Task: estimate the PET-OMAD-S (machine-learned potential) result for AlIrMgZr [F-43m].
Answer: cell volume V 263.4 Å³, number of atoms in the cell 16 and volume per atom 16.46 Å³

Task: estimate the HSE result for Br$_{3}$Li$_{6}$N [Fm-3m].
Answer: volume of the unit cell (Z = 4) 717.2 Å³

Task: estimate the GGA-PBEsol result for copper aluminium ditelluride (CuAlTe$_{2}$) [P3m1].
Answer: unit cell volume 107.9 Å³, number of atoms in the cell 4 and volume per atom 26.97 Å³

Q: What does HSEsol give for BeCu$_{2}$GeTe$_{4}$ [I-4]?
A: The unit cell volume is 398.4 Å³ and the number of formula units Z is 2.

Task: estimate the GGA-PBE result for Ba$_{2}$CuO$_{5}$Tl [P4/mmm].
Answer: unit cell volume (9 atoms) 143.8 Å³

Q: What does r2SCAN+U give for O$_{13}$Ti$_{10}$ [C2/m]?
A: The cell volume V is 482.1 Å³ and the number of formula units Z is 2.

Task: estimate the r²SCAN result for NiIr5 [Cm].
Answer: unit cell volume (12 atoms) 165.1 Å³

Q: What does PET-OMAD-S (machine-learned potential) give for silver indium disulfide (AgInS$_{2}$) [Ama2]?
A: The cell volume is 768.1 Å³, the number of atoms in the cell is 32 and the volume per atom is 24.00 Å³.